First-principles data

crystal & symmetry & theory & result \\
\hline
MnPtAs & F-43m & PBE & unit cell volume (Z = 4) 217.0 Å³ \\
SrBC₂Br & P2₁ & r2SCAN & unit-cell volume 333.8 Å³; number of atoms in the cell 20 \\
Ag5Cu4 & P31m & r2SCAN & cell volume (Z = 1) 133.8 Å³ \\
Cd₄Hg₂STe₅ & P3m1 & AM05 & unit-cell volume 398.5 Å³; number of atoms in the cell 12 \\
SrPd₂In & R-3m & r²SCAN+SOC & volume of the unit cell (hexagonal axes) 287.1 Å³; number of formula units Z 3 \\
Nb₂VNi & Ama2 & PBEsol & unit cell volume (Z = 4) 235.6 Å³ \\
Sr₄NbSnTi₂O₁₂ & I4/mmm & MACE-MPA-0 (machine-learned potential) & unit-cell volume 520.8 Å³; number of formula units Z 2; volume per atom 13.02 Å³ \\
CSi₃ & P-4m2 & PBEsol & unit-cell volume 58.54 Å³; number of atoms in the cell 4; volume per atom 14.63 Å³ \\
hafnium(IV) silicate & P4/nbm & PBEsol & volume of the unit cell (Z = 2) 114.7 Å³ \\
YNb₂Ga₂ & I4/mmm & r2SCAN & unit cell volume (10 atoms) 196.3 Å³ \\
NbAlMo & P3m1 & revPBE & unit cell volume 50.11 Å³; number of formula units Z 1 \\
GeSc₂Te₄ & I-4m2 & PET-MAD-S 1.6 (machine-learned potential) & conventional cell volume (14 atoms) 413.4 Å³; volume per atom 29.53 Å³ \\
Al₄InNAs₄ & Imm2 & MACE-MPA-0 (machine-learned potential) & unit cell volume 430.0 Å³; number of formula units Z 2 \\
Nb₆VPt & Pm-3 & SG4 & volume of the conventional unit cell 134.7 Å³; number of formula units Z 1 \\
ordered Ba₀.₅Ca₀.₅ZnAl & P-3m1 & HSE06 & volume of the unit cell (6 atoms) 153.6 Å³ \\
ordered Sr₀.₅Ca₀.₅Ti₂O₅ & P1 & PBEsol & cell volume V 206.0 Å³; number of atoms in the cell 16 \\
Ta₃Mo₅ & R32 & MACE-MPA-0 (machine-learned potential) & cell volume V (hexagonal axes, 24 atoms) 401.3 Å³ \\
GeTe₃ & P4/mmm & r²SCAN+rVV10 & volume of the conventional unit cell 117.8 Å³; number of atoms in the cell 4; volume per atom 29.46 Å³ \\
Bi2S2Se & Pnnm & PBEsol & unit cell volume 293.8 Å³; number of formula units Z 2 \\
Sc₂PdAl₃ & R-3m & MACE-MPA-0 (machine-learned potential) & unit cell volume (hexagonal axes) 318.0 Å³; number of atoms in the cell 18 \\
Sr₂SeH₂ & C2/m & HSE06 & cell volume 202.7 Å³; number of atoms in the cell 10 \\
BeZnTe₂ & Pmn2₁ & r2SCAN & volume of the unit cell 203.9 Å³; number of atoms in the cell 8 \\
TiRuSn₄ & P6₂22 & r2SCAN & cell volume V 371.3 Å³; number of formula units Z 3 \\
ordered BaTe₀.₇₅Se₀.₂₅ & Pm-3m & HSE06 & unit cell volume 336.2 Å³; number of atoms in the cell 8; volume per atom 42.03 Å³ \\